Calculated properties

r2SCAN predicts that BaScCo3 in No. 12 has a cell volume (Z = 12) of 1472 Å³. r2SCAN+U predicts that NaAgCu2O4 in C2/m has a cell volume (Z = 2) of 186.4 Å³. r2SCAN predicts that ErIr2Si2 in No. 139 has a cell volume (Z = 2) of 163.3 Å³. r2SCAN gives Mn2CoZn in No. 225 a cell volume of 207.0 Å³ and a number of atoms in the cell of 16. PBEsol predicts that Ca3Mg3Ge2O2 in No. 42 has a cell volume of 709.7 Å³ and a number of formula units Z of 4. rev-vdW-DF2 gives Y3Ag in No. 62 a cell volume of 450.7 Å³, a number of atoms in the cell of 16 and a volume per atom of 28.17 Å³. rev-vdW-DF2 gives TaNbS3Se in No. 156 a cell volume of 121.0 Å³, a number of formula units Z of 1 and a volume per atom of 20.16 Å³. PET-MAD-S 1.6 (machine-learned potential) gives ordered PtGe0.5Si0.5 in No. 31 a cell volume of 126.4 Å³, a number of atoms in the cell of 8 and a volume per atom of 15.80 Å³. r2SCAN gives L21 Fe2VSi a cell volume of 178.4 Å³ and a number of atoms in the cell of 16. MACE-MPA-0 (machine-learned potential) predicts that beta-copper aluminum oxide has a cell volume of 182.2 Å³ and a number of atoms in the cell of 16. r2SCAN predicts that Ba3Ca3Ag4 in Amm2 has a cell volume (20 atoms) of 695.6 Å³ and a volume per atom of 34.78 Å³. MACE-MPA-0 (machine-learned potential) predicts that Sc3Au2Cu in P4/mmm has a cell volume of 113.6 Å³, a number of atoms in the cell of 6 and a volume per atom of 18.94 Å³. MEAM (force field) predicts that Mn (manganese) in No. 229 (remark: not the ground state) has a cell volume of 24.93 Å³ and a number of atoms in the cell of 2. r2SCAN predicts that BaCd(CO3)2 in No. 176 has a cell volume (20 atoms) of 278.4 Å³. PBE gives Cs2CaMgF6 in No. 225 a cell volume (40 atoms) of 682.4 Å³. r2SCAN gives Zr8Al in I4/mmm a cell volume (Z = 2) of 402.3 Å³. LAK predicts that lonsdaleite silicon has a cell volume of 81.51 Å³, a number of atoms in the cell of 4 and a volume per atom of 20.38 Å³. r2SCAN+rVV10 predicts that Sb2Te2S in R-3m has a cell volume (hexagonal axes) of 449.5 Å³ and a number of atoms in the cell of 15. r2SCAN+U predicts that FeO (iron(II) oxide) in No. 119 has a cell volume of 47.92 Å³, a number of atoms in the cell of 4 and a volume per atom of 11.98 Å³. BEEF-vdW predicts that LiOsF6 in No. 148 has a cell volume (hexagonal axes, Z = 3) of 325.8 Å³. PBE predicts that Lu2CoGa8 in No. 123 has a cell volume (Z = 1) of 194.3 Å³ and a volume per atom of 17.66 Å³. PW91 gives 4H-silicon carbide a cell volume (8 atoms) of 83.94 Å³ and a volume per atom of 10.49 Å³. r2SCAN predicts that UHf4N5 in I4/m has a cell volume (Z = 2) of 243.6 Å³ and a volume per atom of 12.18 Å³. PBEsol gives HfNi5RuZn in No. 38 a cell volume of 195.7 Å³ and a number of atoms in the cell of 16. r2SCAN predicts that vacancy-ordered double perovskite cesium hexachlorostannate in No. 225 has a cell volume (Z = 4) of 1146 Å³. r2SCAN predicts that TmRhGe in No. 62 has a cell volume (Z = 4) of 216.2 Å³. HSE12s gives Fe2Ni2Tl in R-3m a cell volume (hexagonal axes) of 229.6 Å³, a number of atoms in the cell of 15 and a volume per atom of 15.31 Å³. r2SCAN+D3(BJ)-ATM gives Sn2ZrO4 in P42/mbc a cell volume (28 atoms) of 482.6 Å³. PBEsol gives zinc-blende indium bismuthide a cell volume (8 atoms) of 303.6 Å³ and a volume per atom of 37.95 Å³. PBE gives CoPtPdMn in No. 47 (remark: not the ground state) a cell volume of 56.08 Å³, a number of atoms in the cell of 4 and a volume per atom of 14.02 Å³. GFN1-xTB (tight binding) gives Pb3SeTe2 in No. 15 a cell volume of 685.6 Å³ and a number of atoms in the cell of 24. PBEsol predicts that MgScGaO4 in R3m has a cell volume (hexagonal axes, 21 atoms) of 236.1 Å³.